| compound | space group | method | result |
|---|---|---|---|
| NaNbOBr4 | C2 | r²SCAN+rVV10 | field gradient Vzz (Na) -0.23 ×10²¹ V/m²; field gradient's asymmetry (Na) 0.60; quadrupole coupling size (Na) 0.571 MHz; highest NQR line (Na) 0.303 MHz; field gradient Vzz (Nb) -18.7 ×10²¹ V/m²; field gradient's asymmetry (Nb) 0.06 |
| LaMgRh$_{4}$ | F$\bar{4}$3m | r²SCAN | field gradient Vzz (La) 0.00 ×10²¹ V/m²; field gradient Vzz (Mg) 0.00 ×10²¹ V/m²; field gradient Vzz (Rh) -3.57 ×10²¹ V/m²; field gradient's asymmetry (Rh) 0.00 |
| YAu$_{7}$Al$_{5}$ | Imm2 | r²SCAN | field gradient Vzz (Y) 4.58 ×10²¹ V/m²; field gradient's asymmetry (Y) 0.37 |
| KCdPO4 | Cmcm | r²SCAN | field gradient Vzz (P) -0.66 ×10²¹ V/m²; field gradient's asymmetry (P) 0.63 |
| C$_{10}$H$_{10}$Cl$_{2}$N$_{6}$O | P$\bar{1}$ | r²SCAN+rVV10 | field gradient Vzz (O) -14.4 ×10²¹ V/m²; field gradient's asymmetry (O) 0.49; quadrupole coupling size (O) 8.94 MHz; highest NQR line (O) 2.57 MHz |
| Cs3KTe2 | P-4m2 | r²SCAN+rVV10 | field gradient Vzz (K) 0.27 ×10²¹ V/m²; field gradient's asymmetry (K) 0.00; quadrupole coupling size (K) 0.399 MHz; highest NQR line (K) 0.199 MHz; field gradient Vzz (Te) 5.40 ×10²¹ V/m²; field gradient's asymmetry (Te) 0.98 |
| Hf3TiRh4 | P4/mmm | r²SCAN | field gradient Vzz (Ti) 0.36 ×10²¹ V/m²; field gradient's asymmetry (Ti) 0.00; quadrupole coupling size (Ti) 2.18 MHz; highest NQR line (Ti) 0.467 MHz |
| LaMnInSe$_{3}$ | Cmcm | r²SCAN+rVV10 | field gradient Vzz (La) 7.30 ×10²¹ V/m²; field gradient's asymmetry (La) 0.18; quadrupole coupling size (La) 36.4 MHz; highest NQR line (La) 7.77 MHz; field gradient Vzz (Mn) -3.20 ×10²¹ V/m²; field gradient's asymmetry (Mn) 0.46 |
| FrSb$_{2}$Te$_{4}$ | P$\bar{1}$ | r²SCAN+rVV10 | field gradient Vzz (Fr) -10.2 ×10²¹ V/m²; field gradient's asymmetry (Fr) 0.61 |
| YNi4Pd8 | I4/mmm | r²SCAN | field gradient Vzz (Y) -0.13 ×10²¹ V/m²; field gradient's asymmetry (Y) 0.00; field gradient Vzz (Ni) -4.02 ×10²¹ V/m²; field gradient's asymmetry (Ni) 0.49; quadrupole coupling size (Ni) 15.8 MHz; highest NQR line (Ni) 8.19 MHz |
| BaLaAgS$_{3}$ | Pnma | r²SCAN+rVV10 | field gradient Vzz (La) -3.39 ×10²¹ V/m²; field gradient's asymmetry (La) 0.94; quadrupole coupling size (La) 16.9 MHz; highest NQR line (La) 3.28 MHz |
| PdTh$_{2}$Se$_{4}$ | Fdd2 | r²SCAN+rVV10 | field gradient Vzz (Th) 8.63 ×10²¹ V/m²; field gradient's asymmetry (Th) 0.70; quadrupole coupling size (Th) 649 MHz; highest NQR line (Th) 180 MHz |
| ordered Mg$_{0.5}$Hg$_{0.25}$Zn$_{0.25}$S | I$\bar{4}$2m | r²SCAN | field gradient Vzz (Mg) 0.151 ×10²¹ V/m²; field gradient's asymmetry (Mg) 0.00; quadrupole coupling size (Mg) 0.728 MHz; highest NQR line (Mg) 0.218 MHz; field gradient Vzz (Zn) -0.77 ×10²¹ V/m²; field gradient's asymmetry (Zn) 0.00 |
| Ni4RhPt5 | P4/mmm | r²SCAN | field gradient Vzz (Rh) -2.00 ×10²¹ V/m²; field gradient's asymmetry (Rh) 0.00 |
| C2H3CuN4S | P21/c | r²SCAN+rVV10 | field gradient Vzz (Cu) -3.60 ×10²¹ V/m²; field gradient's asymmetry (Cu) 0.74; quadrupole coupling size (Cu) 19.1 MHz; highest NQR line (Cu) 10.4 MHz; field gradient Vzz (S) 22.0 ×10²¹ V/m²; field gradient's asymmetry (S) 0.27 |
| Rb4LiAg3F12 | Im-3m | r²SCAN | field gradient Vzz (Rb) -1.76 ×10²¹ V/m²; field gradient's asymmetry (Rb) 0.51; quadrupole coupling size (Rb) 5.69 MHz; highest NQR line (Rb) 2.97 MHz; field gradient Vzz (Li) -0.093 ×10²¹ V/m²; field gradient's asymmetry (Li) 0.00 |
| Ca$_{3}$Mg$_{2}$Zn$_{2}$ | C2/m | r²SCAN | field gradient Vzz (Mg) -0.30 ×10²¹ V/m²; field gradient's asymmetry (Mg) 0.83; quadrupole coupling size (Mg) 1.46 MHz; highest NQR line (Mg) 0.398 MHz; field gradient Vzz (Zn) -1.47 ×10²¹ V/m²; field gradient's asymmetry (Zn) 0.92 |
| ZrVAg | P4/nmm | r²SCAN | field gradient Vzz (Zr) -2.76 ×10²¹ V/m²; field gradient's asymmetry (Zr) 0.32; quadrupole coupling size (Zr) 11.8 MHz; highest NQR line (Zr) 3.46 MHz; field gradient Vzz (V) 2.04 ×10²¹ V/m²; field gradient's asymmetry (V) 0.99 |
| Sr$_{4}$RhGa$_{3}$ | Pmm2 | r²SCAN | field gradient Vzz (Rh) 4.77 ×10²¹ V/m²; field gradient's asymmetry (Rh) 0.43 |
| La$_{3}$Mg$_{2}$Ga | Cmmm | r²SCAN | field gradient Vzz (Mg) -0.11 ×10²¹ V/m²; field gradient's asymmetry (Mg) 0.96; quadrupole coupling size (Mg) 0.548 MHz; highest NQR line (Mg) 0.146 MHz; field gradient Vzz (Ga) 1.29 ×10²¹ V/m²; field gradient's asymmetry (Ga) 0.62 |
| KFeSe$_{2}$ | C2/c | r²SCAN+rVV10 | field gradient Vzz (K) 0.61 ×10²¹ V/m²; field gradient's asymmetry (K) 0.08; quadrupole coupling size (K) 0.891 MHz; highest NQR line (K) 0.446 MHz; field gradient Vzz (Fe) -1.67 ×10²¹ V/m²; field gradient's asymmetry (Fe) 0.43 |
| SrCuGa$_{2}$Al | I$\bar{4}$m2 | r²SCAN | field gradient Vzz (Sr) 1.66 ×10²¹ V/m²; field gradient's asymmetry (Sr) 0.00; quadrupole coupling size (Sr) 12.2 MHz; highest NQR line (Sr) 2.04 MHz; field gradient Vzz (Cu) -0.68 ×10²¹ V/m²; field gradient's asymmetry (Cu) 0.00 |
| LaNiSb | P$\bar{6}$m2 | r²SCAN | field gradient Vzz (La) -3.95 ×10²¹ V/m²; field gradient's asymmetry (La) 0.00; quadrupole coupling size (La) 19.7 MHz; highest NQR line (La) 4.22 MHz; field gradient Vzz (Ni) 6.33 ×10²¹ V/m²; field gradient's asymmetry (Ni) 0.00 |
| Ag$_{7}$Zn$_{3}$Al$_{2}$ | P$\bar{1}$ | r²SCAN | field gradient Vzz (Al) 1.45 ×10²¹ V/m²; field gradient's asymmetry (Al) 0.70; quadrupole coupling size (Al) 5.12 MHz; highest NQR line (Al) 1.42 MHz |
| MgPt$_{3}$Ga$_{2}$ | P6/mmm | r²SCAN | field gradient Vzz (Mg) 4.13 ×10²¹ V/m²; field gradient's asymmetry (Mg) 0.00; quadrupole coupling size (Mg) 19.9 MHz; highest NQR line (Mg) 5.96 MHz; field gradient Vzz (Ga) -9.94 ×10²¹ V/m²; field gradient's asymmetry (Ga) 0.00 |
| Y$_{2}$PdGa$_{2}$ | P4/mbm | r²SCAN | field gradient Vzz (Y) -5.96 ×10²¹ V/m²; field gradient's asymmetry (Y) 0.74; field gradient Vzz (Pd) 7.34 ×10²¹ V/m²; field gradient's asymmetry (Pd) 0.00; quadrupole coupling size (Pd) 117 MHz; highest NQR line (Pd) 35.1 MHz |
| Li$_{2}$LaInO$_{4}$ | I$\bar{4}$2m | r²SCAN | field gradient Vzz (O) 5.32 ×10²¹ V/m²; field gradient's asymmetry (O) 0.06; quadrupole coupling size (O) 3.29 MHz; highest NQR line (O) 0.987 MHz |
| C3H14N2O11S2U | P2/c | r²SCAN+rVV10 | field gradient Vzz (S) -2.03 ×10²¹ V/m²; field gradient's asymmetry (S) 0.74; quadrupole coupling size (S) 3.41 MHz; highest NQR line (S) 1.86 MHz |
| Ru$_{4}$Ir$_{5}$ | I4/mmm | r²SCAN | field gradient Vzz (Ru) -0.52 ×10²¹ V/m²; quadrupole coupling size (Ru) 5.73 MHz; highest NQR line (Ru) 1.62 MHz |
| La6NiAl2 | P-62m | r²SCAN | field gradient Vzz (Ni) 7.00 ×10²¹ V/m²; field gradient's asymmetry (Ni) 0.00; quadrupole coupling size (Ni) 27.4 MHz; highest NQR line (Ni) 13.7 MHz; field gradient Vzz (Al) 2.35 ×10²¹ V/m²; field gradient's asymmetry (Al) 0.00 |
| NiAu$_{2}$GaO$_{6}$ | C2/c | r²SCAN+U | field gradient Vzz (Ni) 3.40 ×10²¹ V/m²; quadrupole coupling size (Ni) 13.3 MHz; highest NQR line (Ni) 6.75 MHz; field gradient Vzz (Ga) 7.88 ×10²¹ V/m²; field gradient's asymmetry (Ga) 0.56 |
| FePd$_{2}$ | I4/mmm | r²SCAN | field gradient Vzz (Fe) 0.94 ×10²¹ V/m²; field gradient's asymmetry (Fe) 0.00; field gradient Vzz (Pd) -0.24 ×10²¹ V/m²; field gradient's asymmetry (Pd) 0.00; quadrupole coupling size (Pd) 3.76 MHz; highest NQR line (Pd) 1.13 MHz |